{"compound": "YCrF6", "space_group": "No. 148", "method": "PET-OMat-S (machine-learned potential)", "unit cell volume (hexagonal axes, 24 atoms) [Å³]": 420.9}
{"compound": "LiGdCu2P2", "space_group": "No. 164", "method": "r2SCAN", "unit cell volume [Å³]": 90.84, "number of formula units Z": 1}
{"compound": "Cs2Ag2SnTe4", "space_group": "No. 72", "method": "r²SCAN+rVV10", "unit cell volume (Z = 4) [Å³]": 1310}
{"compound": "Ni10CuZn7TlTe2", "space_group": "No. 107", "method": "r2SCAN", "unit cell volume [Å³]": 597.7, "number of formula units Z": 2}
{"compound": "Sc2HfPt3SnSb2", "space_group": "No. 115", "method": "r²SCAN+rVV10", "unit cell volume [Å³]": 380.3, "number of atoms in the cell": 18}
{"compound": "Rb4ZnCdGeSn", "space_group": "No. 8", "method": "HSE06", "unit cell volume (16 atoms) [Å³]": 631.2}
{"compound": "GaTaO4", "space_group": "Imm2", "method": "SevenNet-0 (machine-learned potential)", "unit cell volume [Å³]": 541.7, "number of formula units Z": 8}
{"compound": "Ti4Ru2NiAl9", "space_group": "P4mm", "method": "BEEF-vdW", "unit cell volume (16 atoms) [Å³]": 240.3}